Calculations on Ta3Sb(PO4)6 in R3, #146 (300 K) with DFT (r2SCAN) yield a cubic forces at classical thermal displacements percent of harmonic of 13.
Calculations on InSbSe4 in P2/m, #10 (600 K) with r2SCAN+rVV10 yield a cubic forces at classical thermal displacements percent of harmonic of 26, a four phonon percent of heat carrying phonons scattering of 10 and a tunnelling percent of conductivity of 7.
Calculations on tau-MnAl (300 K) with DFT (r2SCAN) yield a cubic forces at classical thermal displacements percent of harmonic of 15, a four phonon percent of heat carrying phonons scattering of 9 and a tunnelling percent of conductivity of 0.00.
With r2SCAN+U, we obtain for rutile NiF2 in P42/mnm, #136 (600 K) a cubic forces at classical thermal displacements percent of harmonic of 28, a four phonon percent of heat carrying phonons scattering of 17 and a tunnelling percent of conductivity of 4.
Calculations on YMoN3 in Ama2, #40 (300 K) with DFT (r2SCAN) yield a cubic forces at classical thermal displacements percent of harmonic of 13, a four phonon percent of heat carrying phonons scattering of 5 and a tunnelling percent of conductivity of 5.
With r2SCAN+rVV10, we obtain for ThTe3 in P21/m, #11 (300 K) a cubic forces at classical thermal displacements percent of harmonic of 20, a four phonon percent of heat carrying phonons scattering of 17 and a tunnelling percent of conductivity of 2.
Calculations on GaVF6 in R-3, #148 (300 K) with r2SCAN+U yield a cubic forces at classical thermal displacements percent of harmonic of 19, a four phonon percent of heat carrying phonons scattering of 8 and a tunnelling percent of conductivity of 5.
Calculations on Nb3SBr7 in P3m1, #156 (300 K) with r2SCAN+rVV10 yield a cubic forces at classical thermal displacements percent of harmonic of 15, a four phonon percent of heat carrying phonons scattering of 4 and a tunnelling percent of conductivity of 2.
With DFT (r2SCAN), we obtain for GeO2 in Ama2, #40 (600 K) a cubic forces at classical thermal displacements percent of harmonic of 21.
Calculations on 6H-RbZnF3 (300 K) with DFT (r2SCAN) yield a cubic forces at classical thermal displacements percent of harmonic of 26, a four phonon percent of heat carrying phonons scattering of 11 and a tunnelling percent of conductivity of 26.
With r2SCAN+rVV10, we obtain for Ba2GaSbO in P21/m, #11 (600 K) a cubic forces at classical thermal displacements percent of harmonic of 30, a four phonon percent of heat carrying phonons scattering of 12 and a tunnelling percent of conductivity of 10.
Calculations on AmI2 in P21/c (at 300 K) with r2SCAN+rVV10 yield a cubic forces at classical thermal displacements percent of harmonic of 24, a four phonon percent of heat carrying phonons scattering of 9 and a tunnelling percent of conductivity of 15.
With DFT (r2SCAN), we obtain for YGeF7 in P21, #4 (300 K) a cubic forces at classical thermal displacements percent of harmonic of 16, a four phonon percent of heat carrying phonons scattering of 25 and a tunnelling percent of conductivity of 25.